First-principles data

Within HSE06, BeSe₂Zn (R3m, no. 160) is found to have a unit-cell volume (hexagonal axes) of 240.7 Å³ and a number of atoms in the cell of 12. InO₄PdY (I4mm, no. 107) was studied in PBE, where its volume of the unit cell equals 180.4 Å³ and its number of formula units Z equals 2. Within PET-OMat-S (machine-learned potential), CoFePd₆ (P4/mmm, no. 123) is found to have a unit cell volume (8 atoms) of 116.4 Å³ and a volume per atom of 14.55 Å³. Ag₃Pt (Cmmm, no. 65) was studied in LDA, where its unit-cell volume equals 124.5 Å³ and its number of formula units Z equals 2. Within HSE06, Al₂Se₂Te (Immm, no. 71) is found to have a cell volume V of 237.8 Å³, a number of atoms in the cell of 10 and a volume per atom of 23.78 Å³. Within vdW-DF3-opt2, CrO₆Sc₃ (R3̄, no. 148) is found to have a unit cell volume (hexagonal axes, 60 atoms) of 678.0 Å³. ordered K₀.₅Na₀.₅RbSe (P4mm, no. 99) was studied in PBEsol, where its volume of the conventional unit cell (6 atoms) equals 211.0 Å³ and its volume per atom equals 35.16 Å³. Within r2SCAN, tetragonal IrTi is found to have a conventional cell volume of 29.74 Å³ and a number of formula units Z of 1. Within r2SCAN, Ge₃Pt₄TiY₂ (P4̄m2, no. 115) is found to have a unit cell volume (10 atoms) of 183.9 Å³. Within r2SCAN, CrPd12Sb3 (P4/mmm) is found to have a unit cell volume (Z = 1) of 254.6 Å³ and a volume per atom of 15.91 Å³. Within r2SCAN+D3(BJ)-ATM, stannite CuInS₄Zn₂ (I4̄2m, no. 121) is found to have a cell volume V (Z = 2) of 322.2 Å³. Within LDA, GaLi (Fd3̄m, no. 227) is found to have a volume of the unit cell of 224.2 Å³, a number of formula units Z of 8 and a volume per atom of 14.01 Å³. AuCuIn2Se4 (I-4) was studied in r2SCAN+D3(BJ), where its unit cell volume equals 410.1 Å³, its number of atoms in the cell equals 16 and its volume per atom equals 25.63 Å³. Within r2SCAN, BiLa₂O₄Te₂Y (Amm2, no. 38) is found to have a volume of the conventional unit cell of 421.3 Å³, a number of formula units Z of 2 and a volume per atom of 21.06 Å³. CdHgSe₇Zn₅ (R3m, no. 160) was studied in HSE06, where its unit cell volume (hexagonal axes, 42 atoms) equals 1042 Å³. Mg₂Pd₃Zn (Cmmm, no. 65) was studied in r2SCAN, where its volume of the unit cell (24 atoms) equals 361.0 Å³ and its volume per atom equals 15.04 Å³. AgAuIn₂ (P3̄m1, no. 164) was studied in PET-OMat-S (machine-learned potential), where its unit cell volume (4 atoms) equals 95.24 Å³. GaSe (R3̄m, no. 166) was studied in HSE06, where its unit cell volume (hexagonal axes, Z = 18) equals 1256 Å³. Within PET-MAD-S 1.6 (machine-learned potential), P₂SrZn₂ (P3̄m1, no. 164) is found to have a unit cell volume (5 atoms) of 102.4 Å³ and a volume per atom of 20.49 Å³. H₄KN₂Tl (Pm, no. 6) was studied in PET-OMat-S (machine-learned potential), where its unit cell volume equals 121.2 Å³ and its number of atoms in the cell equals 8. Within EAM (force field), MoW₂ (Cmme, no. 67) is found to have a volume of the conventional unit cell (Z = 4) of 189.6 Å³. Hf2ZrSe4Te2 (C2/m) was studied in PBE+D3(BJ), where its unit cell volume (Z = 2) equals 467.7 Å³ and its volume per atom equals 25.98 Å³. Within MACE-MPA-0 (machine-learned potential), 3R-CuO₂Sc is found to have a unit-cell volume (hexagonal axes) of 157.4 Å³, a number of formula units Z of 3 and a volume per atom of 13.11 Å³. Within PET-MAD-S 1.6 (machine-learned potential), NiPdPt₅Si₂ (I4̄m2, no. 119) is found to have a unit cell volume (18 atoms) of 286.3 Å³. Hg₅STe₄ (R3m, no. 160) was studied in r2SCAN+rVV10, where its cell volume V (hexagonal axes) equals 984.9 Å³, its number of formula units Z equals 3 and its volume per atom equals 32.83 Å³. Within HSE06, Mg2Zn3Se2Te3 (R3m) is found to have a unit cell volume (hexagonal axes) of 846.2 Å³, a number of atoms in the cell of 30 and a volume per atom of 28.21 Å³. Al₂O₆Te (Fddd, no. 70) was studied in r2SCAN+rVV10, where its unit cell volume equals 760.3 Å³ and its number of atoms in the cell equals 72. SmPd2Al3 (P6/mmm) was studied in BLYP, where its unit-cell volume equals 113.0 Å³ and its number of formula units Z equals 1. Within PBEsol, cubic CsPbBr3 (Pm-3m) is found to have a cell volume of 203.1 Å³ and a number of atoms in the cell of 5. Within PBEsol, Ca₂Cu₃Sb (R3̄m, no. 166) is found to have a unit cell volume (hexagonal axes) of 336.0 Å³ and a number of formula units Z of 3. Within r2SCAN, GaO₅SbSr (P1̄, no. 2) is found to have a cell volume (Z = 2) of 213.6 Å³ and a volume per atom of 13.35 Å³. COZr₂ (R3̄m, no. 166) was studied in r2SCAN, where its cell volume (hexagonal axes) equals 151.9 Å³ and its number of formula units Z equals 3.